Simulation summary

PdPt2B [Cmcm]
functional: DFT (r2SCAN)
shear modulus: 50.8 GPa
Young's modulus (Y): 142 GPa
Poisson's ratio σ: 0.40
volumetric mass density: 15.8 g cm⁻³
bulk modulus: 227 GPa
universal anisotropy: 4.3

Au2PtTi3 [#123], on the lattice of Sc3PtAu2
functional: DFT (PBEsol)
near-Fermi-level density of states (DOS, window half-width ≈ 0.2 eV): 1.762 states/eV per atom

C9H24CoNP2S [#2]
functional: r²SCAN+rVV10
minimum hydrogen–carbon bond distance d_min: 1.09 Å
minimum nitrogen–carbon bond distance d_min: 1.17 Å
minimum carbon–sulfur bond distance d_min: 1.64 Å
minimum carbon–phosphorus bond distance d_min: 1.82 Å
minimum nitrogen–cobalt bond distance d_min: 1.92 Å

AuCsK2O2 [#62]
functional: hybrid DFT (HSE06)
theoretical electronic band gap: 3.43 eV

Cu3Fe2Pt4 [#12]
functional: r²SCAN with spin–orbit coupling
spin contribution to the magnetization: 0.74 T

GeNTi2 [#194]
functional: DFT (r2SCAN)
elastic constant C11: 262 GPa
elastic constant C12: 119 GPa
elastic constant C13: 137 GPa
elastic constant C33: 317 GPa
elastic constant C44: 132 GPa

LaO6Ta2 [#12]
functional: DFT (r2SCAN)
unscreened free-electron (Drude) plasma energy: 2.38 eV
smallest principal value of unscreened ħω_p: 0.05 eV
lowest plasmon energy ħω_pl: 2.00 eV
interband transition threshold: 4.92 eV
width of the transparency window above the plasmon: 2.92 eV
solar absorptance at zero transmittance: 71 %

AgO8P2Rh [#2]
functional: DFT (r2SCAN)
volumetric mass density: 4.60 g cm⁻³

Al5As2N2Sb [#8]
functional: hybrid DFT (HSE06)
near-Fermi-level density of states (DOS, window half-width ≈ 0.2 eV): 0.069 states/eV per atom

Cl6Rb2ScTl [#123]
functional: PET-OMAD-S (machine-learned potential)
V/N: 31.9 Å³ per atom

InSr2 [#62]
functional: DFT (r2SCAN)
theoretical electronic band gap: 0.00 eV

C24H22N4O8S2 [#2]
functional: r²SCAN+rVV10
V/N: 9.5 Å³ per atom

cubic CaSiO3 perovskite [Pm-3m], Ir substituting for Si, 1 in 7
functional: PET-OMat-S (machine-learned potential)
substitution energy E_sub: 7.51 eV

Co4Ga6NiPt [#139]
functional: r²SCAN+SOC
near-Fermi-level density of states (DOS, window half-width ≈ 0.4 eV): 0.380 states/eV per atom

FeNiPd4 [#12]
functional: DFT (r2SCAN)
E_f: -0.08 eV per atom

CuO4Sn3 [#25]
functional: rVV10
lowest optical-branch frequency at the BZ center (negative for an imaginary mode): 78.79 1/cm

Ce3S8Tl4Y [#166], at 300 K
functional: r²SCAN+rVV10
third- to second-order force ratio F3/F2 in percent at classical thermal displacements: 20
percent of heat-carrying phonon scattering due to four-phonon processes: 19

CuTaZn2 [#123]
functional: MS1
near-Fermi-level density of states (DOS, window half-width ≈ 0.2 eV): 0.367 states/eV per atom
Fermi velocity averaged over the Fermi surface: 6.826 10⁵ m/s

Cs4PaSe4 [#121]
functional: r²SCAN+rVV10
magnetic moment: 0.11 Bohr magnetons per atom

Cs2MoNiSe4 [#70]
functional: r²SCAN+rVV10
me* along a: 1.7 m_0
effective electron mass in the b direction: 3.4 m_0
effective mass of electrons along the crystallographic c axis: 4.7 m_0

AuNb14W [#65]
functional: DFT (r2SCAN)
reflectance (λ = 450 nm): 55 %
reflectance (λ = 550 nm): 61 %
reflectance (λ = 633 nm): 65 %
reflectance (λ = 650 nm): 65 %

Br2CY2 [#166], at 600 K
functional: r²SCAN+rVV10
median speed of the phonons responsible for heat conduction along the easiest heat-flow direction: 2.2 km s⁻¹
median τ of heat-carrying phonons along the κ_max direction: 5.2 ps

K2MgH4 [I4/mmm], Ba on K's site
functional: r²SCAN with HSE06 band edges
no-phonon line energy for hole trapping by the defect in charge state 0: 4.06 eV
relaxation energy for hole capture in charge state 0: 0.45 eV
average phonon energy for hole capture in charge state 0: 91 meV
lower bound on the HR factor for hole capture at charge 0: 5.0
crossing-point barrier for nonradiative multiphonon hole capture by the center in charge state 0: 7.21 eV
photoluminescence peak energy for radiative recombination of a valence-band hole with the defect in charge state 0: 3.61 eV

PdAuIn2 [P4/mmm]
functional: DFT (PBEsol)
θD from elastic constants: 144.7 K

MnO3Si [#15]
functional: r²SCAN+U
E above hull: 5 meV per atom
volumetric mass density: 3.75 g cm⁻³
experimental value: MnO3Si (rhodonite, P-1): density = 3.71 g/cm³ (298 K)

Au2Ba8InPd [#10]
functional: DFT (r2SCAN)
average partial charge on barium by Bader partitioning: 0.93 e
average partial charge on palladium by Bader partitioning: -1.81 e
average partial charge on gold by Bader partitioning: -1.78 e
average partial charge on indium by Bader partitioning: -2.10 e

Ti2Cu3Al [P63/mmc]
functional: EAM (force field)
V/N: 14.4 Å³ per atom

Ag4Sn3Sr2Zn [#115], neutral Ag monovacancy (site 2 of 3), 30-atom cell
functional: DFT (r2SCAN)
near-Fermi-level density of states (DOS, window half-width ≈ 0.4 eV): 0.454 states/eV per atom

LaO6RhTe [#163]
functional: DFT (r2SCAN)
strongest IR peak position: 467 1/cm
IR intensity of the most intense mode: 2603 km/mol
total IR intensity: 6078 km/mol
ωLO,max: 698 1/cm

AgCrSe3Sr [#11]
functional: DFT (r2SCAN)
300 K effective density of valence-band states NV: 2.4e+19 cm^-3
E(VB) − E(VB−1) in the spin channel of the valence-band maximum: 0.34 eV
energy distance to the opposite-spin VBM: 0.05 eV

CSnTiV [#164]
functional: DFT (r2SCAN)
V NQCC (absolute value): 1.86 MHz
highest NQR transition frequency for V: 0.400 MHz
electric field gradient (EFG) Vzz at tin nuclei: -27.9 ×10²¹ V/m²
Sn quadrupolar asymmetry parameter ηQ: 0.00

Br3FHg2 [#12]
functional: r²SCAN with spin–orbit coupling
valence-band spin splitting: 0.00 meV
spin-splitting parameter α of the valence band: 0.00 eV Å
spin splitting ΔCB: 0.00 meV
coefficient α of the linear-in-k spin splitting in the conduction band: 0.00 eV Å